formula	symmetry	functional	unit cell volume (Z = 4) [Å³]
AsIrSe	P2$_1$3	vdW-DF2	242.7